C12H24Cl2CuN4O18Sr2 (P-1)
functional: r2SCAN+rVV10
net moment: 0.0 μB/atom